Q: What does revPBE give for F2HNa [I4/mcm]?
A: The cell volume V (16 atoms) is 177.7 Å³.

Q: What does r²SCAN give for Fe4Ni5 [P4/mmm]?
A: The conventional cell volume (Z = 2) is 200.3 Å³.

Task: estimate the HSE06 result for OV [F-43m] (remark: not the ground state).
Answer: conventional cell volume (Z = 4) 96.04 Å³

Q: What does r²SCAN give for Na6ZnO4 [P63mc]?
A: The unit cell volume is 284.9 Å³ and the number of formula units Z is 2.

Task: estimate the PBE result for spinel Al2CdSe4.
Answer: volume of the unit cell 1319 Å³ and number of formula units Z 8

Q: What does r²SCAN give for Co3Se4 [P21/m]?
A: The unit-cell volume (Z = 2) is 269.2 Å³ and the volume per atom is 19.23 Å³.

Task: estimate the r²SCAN+rVV10 result for Bi3GeNi6S4 [Cm].
Answer: volume of the conventional unit cell 478.2 Å³ and number of atoms in the cell 28

Task: estimate the HSE06 result for CuLuO2 [R-3m].
Answer: unit cell volume (hexagonal axes, 12 atoms) 176.1 Å³

Task: estimate the PBE+D3(BJ) result for Mg3O5Zn2 [Immm].
Answer: volume of the conventional unit cell 191.8 Å³ and number of formula units Z 2

Task: estimate the r²SCAN result for S4TaTl3 [P63].
Answer: unit cell volume 552.0 Å³ and number of atoms in the cell 16

Q: What does r²SCAN give for ZrCo2Al [I4/mmm]?
A: The unit cell volume (Z = 2) is 110.4 Å³.

Q: What does r²SCAN give for Ge3NTi5 [P63/mcm]?
A: The volume of the unit cell (18 atoms) is 254.9 Å³.

Task: estimate the MACE-MPA-0 (machine-learned potential) result for B3AlP2Sb2 [P3m1].
Answer: unit cell volume (Z = 1) 141.0 Å³

Q: What does SevenNet-0 (machine-learned potential) give for LaCrGe3 [P63/mmc]?
A: The unit cell volume is 192.7 Å³ and the number of formula units Z is 2.

Q: What does PBEsol give for Cd4SeS2Te [Pm]?
A: The cell volume V is 221.8 Å³ and the number of formula units Z is 1.

Task: estimate the r²SCAN+U+rVV10 result for Mn2O13Se4 [P-3].
Answer: cell volume (38 atoms) 487.2 Å³